Computed values

orthorhombic BeGeN2 [Pna2_1, No. 33] by strained cells' levels (r2SCAN, without spin-orbit coupling) → holes' deformation potential 2.7 eV
orthorhombic InS [Pbca, No. 61], temperature: 600, bands: hse06, carriers: holes, doping: 19 by strained cells' levels (r2SCAN, without spin-orbit coupling) → holes' deformation potential 1.5 eV